AgSrAsO4 in Cmcm, in the CaAgAsO4 lattice
functional: hybrid DFT (HSE06)
lowest optical phonon at the zone centre (negative if imaginary): -39.16 cm⁻¹